First-principles data

crystal	symmetry	theory	saturation magnetic polarisation Js [T]	spin polarization at the Fermi level [%]
rhombohedral Ca2LaMg2In2	R-3m	r2SCAN	0.042	46